Within r2SCAN+U, RbPuO4 in P2_1/c is found to have an energy above the ground-state hull of 12 meV/atom and a D_calc of 6.43 g cm⁻³.

Within r2SCAN+U, K3CeV2O8 in P-3m1 is found to have an energy above the ground-state hull of 37 meV/atom and a D_calc of 3.35 g cm⁻³.

NiGa2S4 in C2 was studied in r²SCAN, where its energy above the ground-state hull equals 54 meV/atom, its cohesive energy per atom equals 3.85 eV per atom and its D_calc equals 3.78 g cm⁻³.

Within r²SCAN, Cu2ZnSiTe2Se2 in Fmm2 is found to have an energy above the ground-state hull of 48 meV/atom, a cohesive energy per atom of 3.27 eV per atom, a D_calc of 5.53 g cm⁻³ and an energy of formation including the spin-orbit interaction of -0.327 eV per atom.